Computed values

PtRb2Se2 (Immm) was studied in DFT (PBEsol), where its unit cell volume (Z = 2) equals 285.2 Å³ and its volume per atom equals 28.52 Å³.
Ca4Hf3ZrTe12 (P-1) was studied in PET-MAD-S 1.6 (machine-learned potential), where its unit cell volume equals 621.6 Å³ and its number of formula units Z equals 1.
As2EuIrRu (P4/nmm) was studied in DFT (r2SCAN), where its unit cell volume (Z = 2) equals 193.7 Å³.
Within SevenNet-0 (machine-learned potential), Pd10CdNi (C2/m) is found to have a unit cell volume of 372.6 Å³ and a number of formula units Z of 2.
InSbTe3 (Cc) was studied in DFT (PBE), where its unit cell volume (20 atoms) equals 769.9 Å³.
Within DFT (PBEsol), KS2Sn (R-3m) is found to have a unit cell volume (hexagonal axes) of 297.5 Å³, a number of formula units Z of 3 and a volume per atom of 24.79 Å³.
RuIr5 (Cmmm) was studied in MACE-MPA-0 (machine-learned potential), where its unit cell volume (Z = 2) equals 171.6 Å³ and its volume per atom equals 14.30 Å³.
MgIn2S4 (Imma) was studied in r2SCAN+rVV10, where its unit cell volume equals 616.3 Å³ and its number of atoms in the cell equals 28.
Within DFT (PBEsol), YGa4BN6 (P3m1) is found to have a unit cell volume of 137.3 Å³ and a number of formula units Z of 1.
Within r2SCAN-L, Al2H2Sr (P-3m1) is found to have a unit cell volume (5 atoms) of 82.94 Å³.
CaMg4Pt2Sr (Pm) was studied in DFT (r2SCAN), where its unit cell volume equals 190.3 Å³ and its number of formula units Z equals 1.
Mo3S4 (R-3) was studied in non-SCC DFTB+LJ (tight binding) (remark: doubtful: it relaxed to a cell whose proportions differ from the given one's by over 8%), where its unit cell volume (hexagonal axes) equals 906.8 Å³, its number of atoms in the cell equals 42 and its volume per atom equals 21.59 Å³.